First-principles data

Task: estimate the HSE06 result for Ag3SF (space group C2/m, #12).
Answer: computed direct gap E_g^dir 0.67 eV, computed band gap in the presence of spin-orbit coupling 0.60 eV and computed lowest direct bandgap including spin-orbit interaction 0.67 eV

Q: What does HSE06 give for Ca2FeAl2Si3O13 (space group P21/m)?
A: The computed direct gap E_g^dir is 1.93 eV.

Task: estimate the HSE06 result for Ba2CuMgSb2F14 (space group P-1, #2).
Answer: computed direct gap E_g^dir 3.86 eV and computed band gap in the presence of spin-orbit coupling 3.83 eV

Task: estimate the HSE06 result for Rb2Li3Br5 (space group C2/m).
Answer: computed direct gap E_g^dir 5.71 eV, computed band gap in the presence of spin-orbit coupling 5.59 eV and computed lowest direct bandgap including spin-orbit interaction 5.59 eV

Task: estimate the r2SCAN+rVV10 result for Cs3TiTe3 (space group C2/m, #12).
Answer: computed direct gap E_g^dir 0.70 eV and computed band gap in the presence of spin-orbit coupling 0.69 eV

Q: What does HSE06+D3 give for Ge7O23H18 (space group R3, #146)?
A: The computed direct gap E_g^dir is 5.57 eV, the ρ is 3.18 g/cc and the ΔE vs. competing phases is 82 meV atom⁻¹.

Q: What does HSE06 give for Hf3GeO8 (space group I-42m)?
A: The computed direct gap E_g^dir is 6.59 eV.

Q: What does HSE06 give for Cs2BeO2 (space group P21/c)?
A: The computed direct gap E_g^dir is 4.18 eV.